compound & symmetry & theory & ΔE$_{hull}$ [meV/atom] & cohesion energy [eV per atom] & D$_{calc}$ [g/cm^3] \\
\hline
C$_8$H$_7$ClO$_2$Ru & P2$_1$/c, No. 14 & r²SCAN+rVV10 & 187 & 5.10 & 2.06 \\